DFT results

PdAu2F6 [P-1]
functional: r2SCAN and r2SCAN+rVV10
highest infrared-active longitudinal optical mode frequency: 616 cm-1

Tutton salt Tl2Mn(SO4)2·6H2O
functional: r2SCAN+U+rVV10 and HSE06
highest infrared-active longitudinal optical mode frequency: 3508 cm-1

corundum-type Co4Nb2O9
functional: r2SCAN+U and HSE06
highest infrared-active longitudinal optical mode frequency: 769 cm-1

NbRhGe [F-43m]
functional: r²SCAN
highest infrared-active longitudinal optical mode frequency: 290 cm-1

SrFe2O4 [P21/c]
functional: r2SCAN+U and HSE06
highest infrared-active longitudinal optical mode frequency: 787 cm-1

RbAlF4 [P4/mbm]
functional: r²SCAN
highest infrared-active longitudinal optical mode frequency: 777 cm-1

AuCrS2 [R-3m]
functional: PBEsol+U
highest infrared-active longitudinal optical mode frequency: 435 cm-1

ZnIn2Se2S2 [P1]
functional: r2SCAN and r2SCAN+rVV10
highest infrared-active longitudinal optical mode frequency: 340 cm-1

Zn3MnO4 [Pmn21]
functional: r2SCAN+U and HSE06
highest infrared-active longitudinal optical mode frequency: 584 cm-1

ε-Ag2V4O11 [C2/m]
functional: r²SCAN
highest infrared-active longitudinal optical mode frequency: 1016 cm-1

Ba4SrMn2O9 [P321]
functional: r2SCAN+U and HSE06
highest infrared-active longitudinal optical mode frequency: 622 cm-1

Ba2MgO3 [C2/c]
functional: r²SCAN
highest infrared-active longitudinal optical mode frequency: 682 cm-1

HgP2 [P-3m1]
functional: r2SCAN and r2SCAN+rVV10
highest infrared-active longitudinal optical mode frequency: 52 cm-1

BaCuFeF7 [Cc]
functional: r2SCAN+U and HSE06
highest infrared-active longitudinal optical mode frequency: 605 cm-1

BaLaInO4 [P21/c]
functional: r²SCAN
highest infrared-active longitudinal optical mode frequency: 647 cm-1

BaCrAsO6 [P312]
functional: r2SCAN+U and HSE06
highest infrared-active longitudinal optical mode frequency: 748 cm-1

Ca3WO6 [P21/c]
functional: r²SCAN
highest infrared-active longitudinal optical mode frequency: 748 cm-1

alpha-CoC4N6
functional: r2SCAN and HSE06
highest infrared-active longitudinal optical mode frequency: 2340 cm-1

BaSrMn2O5 [P4/mmm]
functional: r2SCAN+U and HSE06
highest infrared-active longitudinal optical mode frequency: 703 cm-1

Cs2CuCl4 [Pnma]
functional: r2SCAN+rVV10 and HSE06
highest infrared-active longitudinal optical mode frequency: 328 cm-1

CaPO3F·2H2O [P-1]
functional: r2SCAN and r2SCAN+rVV10
highest infrared-active longitudinal optical mode frequency: 3703 cm-1

Ba3Cu3Sc4O12 [I4/mcm]
functional: r2SCAN and HSE06
highest infrared-active longitudinal optical mode frequency: 703 cm-1

BaMg3GeN4 [Cm]
functional: r²SCAN
highest infrared-active longitudinal optical mode frequency: 769 cm-1

Li2UMo2O10 [P-1]
functional: r²SCAN
highest infrared-active longitudinal optical mode frequency: 955 cm-1